Within hybrid DFT (HSE06), InAg (P6₃/mmc) is found to have a calculated band gap of 0.0 eV.